DFT results

| Compound | Space group | Method | Result |
|---|---|---|---|
| SmSbTe | P4/nmm | PBE | unit-cell volume (Z = 2) 181.7 Å³ |
| Co4 Cu5 | #139 | PBEsol | unit-cell volume (Z = 2) 196.9 Å³ |
| Ba1 Ge2 O6 Pb1 | #225 | MACE-MPA-0 (machine-learned potential) | unit-cell volume 492.7 Å³; number of atoms in the cell 40; volume per atom 12.32 Å³ |
| hexagonal close-packed titanium | - | GFN1-xTB (tight binding) | unit-cell volume 36.59 Å³; number of atoms in the cell 2 |